With PET-OMat-S (machine-learned potential), we obtain for SrHfO3 (space group R-3c) a unit cell volume (hexagonal axes, Z = 6) of 417.3 Å³.
Calculations on C10H12S4 (space group P-1) with r2SCAN+rVV10 yield a unit cell volume of 270.1 Å³, a number of atoms in the cell of 26 and a volume per atom of 10.39 Å³.